Computed values

| Compound | Space group | Theory | Remark | Magnetic moment per formula unit [μB] |
|---|---|---|---|---|
| Cu₂MnHfS₄ | #166 | r2SCAN+rVV10 | the magnetic order is undecided | 4.84 |
| Co₅Be₄As | #166 | DFT (r2SCAN) | - | 0.00 |
| Ba2CrTaO6 | Fm-3m | r2SCAN+U | - | 0.00 |
| TaTeI₃ | #15 | hybrid DFT (HSE06) | - | 0.00 |
| Sr₁₆Ca₈NiTi₂₃O₇₂ | #123 | DFT (r2SCAN) | - | 0.00 |
| Li2GaAlS4 | I-4 | DFT (PBE) | - | 0.00 |
| K₂VF₅ | #12 | DFT (r2SCAN) | - | 0.00 |
| Fe₆InSi | #187 | DFT (PBEsol) | another spin order may be lower | 12.68 |
| RaThAuHgPb2 | P3m1 | DFT (r2SCAN) | - | 0.00 |
| GaSi₂O₄(AsO₄) | #145 | r2SCAN+rVV10 | - | 0.00 |
| CsGaCl₄ | #31 | optB86b-vdW | - | 0.00 |
| LaNi₇O₁₂ | #204 | BEEF-vdW | another spin order may be lower | 4.86 |